Simulation summary

crystal  space group  method  computed fundamental gap from G0W0 without electron–hole interaction [eV]
As₃Cl₇  #2  G₀W₀@r2SCAN, before the exciton  4.18